Calculated properties

Calculations on Mg4Pd3Sn8 [No. 115] with r²SCAN yield a density of states at the Fermi energy of 0.43 per eV per atom.

With r²SCAN+U, we obtain for MnRh2IrO8 [No. 65] a density of states at the Fermi energy of 0.33 per eV per atom.

Calculations on LaCuAgSn2 [I-4m2] with r²SCAN yield a density of states at the Fermi energy of 0.28 per eV per atom.

With r²SCAN, we obtain for ordered LaMg0.75Zn0.25 [No. 123] a density of states at the Fermi energy of 1.00 per eV per atom.

With r²SCAN, we obtain for Y2Ni3IrP4 [P-4m2] a density of states at the Fermi energy of 0.41 per eV per atom.

With r²SCAN, we obtain for ZrCrB4 [No. 55] a density of states at the Fermi energy of 0.30 per eV per atom.

Calculations on WNi2Ir [No. 119] with r²SCAN yield a density of states at the Fermi energy of 0.61 per eV per atom.

With r²SCAN, we obtain for ScPdPtCu [No. 119] a density of states at the Fermi energy of 0.28 per eV per atom.

Calculations on PdPt4B [No. 15] with r²SCAN yield a density of states at the Fermi energy of 0.67 per eV per atom.

Calculations on Cu2SnP [No. 59] with r²SCAN yield a density of states at the Fermi energy of 0.42 per eV per atom.

Calculations on MgRu2O6 [No. 150] with r²SCAN yield a density of states at the Fermi energy of 0.075 per eV per atom.

With r²SCAN, we obtain for Ca3AuO [Pm-3m] a density of states at the Fermi energy of 0.36 per eV per atom.

With r²SCAN, we obtain for Ba4CuAu [No. 14] a density of states at the Fermi energy of 0.89 per eV per atom.

With r²SCAN, we obtain for LaAg6Sn6 [No. 71] a density of states at the Fermi energy of 0.33 per eV per atom.

With r²SCAN, we obtain for La2Ag3Al [No. 69] a density of states at the Fermi energy of 0.80 per eV per atom.

With r²SCAN, we obtain for La6Al7 [R-3m] a density of states at the Fermi energy of 0.57 per eV per atom.

Calculations on SrCa3Mg [Pm-3m] with r²SCAN yield a density of states at the Fermi energy of 0.99 per eV per atom.

With r²SCAN, we obtain for MnP-type nickel germanide a density of states at the Fermi energy of 0.28 per eV per atom.

With r²SCAN, we obtain for SrOsO3 [Pnma] a density of states at the Fermi energy of 0.22 per eV per atom.

With r²SCAN, we obtain for Y2FeCo3 [No. 194] a density of states at the Fermi energy of 0.84 per eV per atom.

Calculations on Mg3Zr2In3 [No. 47] with r²SCAN yield a density of states at the Fermi energy of 0.37 per eV per atom.

Calculations on Ba2Zn3In4Ge [No. 115] with r²SCAN yield a density of states at the Fermi energy of 0.33 per eV per atom.

With r²SCAN, we obtain for Mg4PdAg [No. 123] a density of states at the Fermi energy of 0.28 per eV per atom.

With r²SCAN, we obtain for V2FePt [No. 123] a density of states at the Fermi energy of 0.80 per eV per atom.